{"compound": "TmCrO4", "space_group": "I4122", "method": "r2SCAN+U", "in-plane electron effective mass m*ab [m₀]": 6.5, "electron mass parallel to the c-axis [m₀]": 2.3}
{"compound": "RuIrO4", "space_group": "I41md", "method": "HSE06", "calculated smallest direct gap [eV]": 1.03}
{"compound": "ordered Ni3As0.5P0.5", "space_group": "Amm2", "method": "r2SCAN", "EFG Vzz (As) [×10²¹ V/m²]": -9.53, "η of the EFG at As": 0.53, "magnitude of CQ(As) [MHz]": 71.7, "highest nuclear quadrupole resonance frequency of arsenic [MHz]": 37.5, "EFG Vzz (P) [×10²¹ V/m²]": -2.47, "η of the EFG at P": 0.90}
{"compound": "CaGaSrZn", "space_group": "F-43m", "method": "LDA", "remark": "without LO-TO splitting", "highest Γ-point phonon frequency [1/cm]": 167}